Computed values

r2SCAN+U run on rhombohedral Co1 Ga3 Na3 O8 (space group R-3m) finished: unit-cell volume (hexagonal axes) = 479.2 Å³, number of atoms in the cell = 45
DFT (r2SCAN) run on orthorhombic Mg3 Rh4 Ta1 (space group Pmmm) finished: unit-cell volume (8 atoms) = 121.0 Å³
r2SCAN+rVV10 run on YMoB4 (space group Pbam) finished: unit-cell volume = 253.0 Å³, number of atoms in the cell = 24
DFT (r2SCAN) run on Hf2Sn (space group Pnma) finished: unit-cell volume = 258.0 Å³, number of atoms in the cell = 12
hybrid DFT (HSE06) run on MgSc3N (space group Pm-3m) finished: unit-cell volume = 91.57 Å³, number of formula units Z = 1
DFT (r2SCAN) run on trigonal In3 Mo2 Pb3 S4 (space group P3m1) finished: unit-cell volume = 284.8 Å³, number of atoms in the cell = 12
DFT (r2SCAN) run on tetragonal Hf1 Ni1 Rh1 Zn1 (space group I-4m2) finished: unit-cell volume (8 atoms) = 115.1 Å³
MACE-MPA-0 (machine-learned potential) run on hexagonal As2 Cu1 Eu2 Ni1 (space group P-6m2) finished: unit-cell volume = 125.2 Å³, number of atoms in the cell = 6
MACE-MPA-0 (machine-learned potential) run on trigonal Cd1 Hg1 O1 Se1 (space group P3m1) finished: unit-cell volume = 91.64 Å³, number of formula units Z = 1
DFT (r2SCAN) run on orthorhombic Ge2 Pd3 Sn1 (space group Pnma) finished: unit-cell volume = 414.0 Å³, number of atoms in the cell = 24, volume per atom = 17.25 Å³
optB88-vdW run on orthorhombic B3 N4 Sb1 (space group Amm2) finished: unit-cell volume = 194.8 Å³, number of atoms in the cell = 16
DFT (LDA) run on cubic Rh3 W1 (space group Pm-3m) finished: unit-cell volume = 54.74 Å³, number of atoms in the cell = 4
revPBE run on MgSnAs2 (space group P3m1) finished: unit-cell volume (Z = 1) = 120.0 Å³
DFT (r2SCAN) run on hexagonal Al1 Au2 Ga1 O4 (space group P-6m2) finished: unit-cell volume = 185.2 Å³, number of atoms in the cell = 16
DFT-PBEsol run on tetragonal Au1 Pb3 Pd12 (space group P4/mmm) finished: unit-cell volume (16 atoms) = 257.9 Å³
DFT (r2SCAN) run on rhombohedral Cu2 In1 N1 (space group R-3m) finished: unit-cell volume (hexagonal axes, Z = 3) = 162.0 Å³, volume per atom = 13.50 Å³